## MgZnF4 [I-4m2]
DFT-r2SCAN results
magnetic moment: 0.0 μB/atom

## Pd4AuAs [C2/m]
DFT-r2SCAN results
interband ε2 at 0.5 eV: 75
interband ε2 at 0.75 eV: 62
interband ε2 at 1 eV: 47
interband ε2 at 1.25 eV: 37
interband ε2 at 1.5 eV: 30
interband ε2 at 2 eV: 20

## AgInSn [P1]
DFT-r2SCAN results
electronic density of states N(EF) with SO coupling: 0.33 per eV per atom

## BaPd4Ga6 [P-6m2]
DFT-r2SCAN results
Ba 5p PDOS per atom integrated over occupied states: 5.9
occupied Ba 5p band center relative to the Fermi level: -13.21 eV
Pd 4d PDOS per atom integrated over occupied states: 9.3
occupied Pd 4d band center relative to the Fermi level: -3.42 eV
Ga 4s PDOS per atom integrated over occupied states: 1.2
occupied Ga 4s band center relative to the Fermi level: -6.15 eV

## Ni2RuIr [Cm]
DFT-r2SCAN results
400–700 nm absorption cross section per volume of a sphere in water in the small-particle limit: 7.5 μm²/μm³
700–1350 nm absorption cross section per volume of a sphere in water in the small-particle limit: 1.8 μm²/μm³

## CaSO4·2H2O [C2/c], p-type carriers
r2SCAN + SOC results
remark: The holes are so heavy that they may hop rather than move in bands, which the calculation assumes
S (900 K, doping 1e+18 cm⁻³): 925 μV/K
S (900 K, doping 1e+19 cm⁻³): 726 μV/K
S (900 K, doping 1e+20 cm⁻³): 528 μV/K
S (900 K, doping 1e+21 cm⁻³): 330 μV/K

## C7H9BrCuN [C2/c]
r2SCAN+rVV10 results
energy above the convex hull: 156 meV atom⁻¹
cohesive energy: 4.61 eV/atom
theoretical density: 2.18 g cm⁻³

## ZnTe [P63mc], Ho substitutional on Zn (HoZn), 2b site (1/3, 2/3, 0.38), under the growth conditions most favorable for the defect
r2SCAN+rVV10 with HSE06 band edges results
formation energy at the VBM for charge state +1: 0.52 eV
formation energy at the VBM for charge state -1: 4.40 eV